Simulation summary

Task: estimate the r2SCAN+rVV10 result for the NbTe4(100) [P4/mcc]/Cr(100) [Im-3m] interface.
Answer: work of interfacial separation 1.56 J/m², d_min (film–substrate) 2.61 Å and contact potential difference Φ(NbTe4) − Φ(Cr) 1.07 eV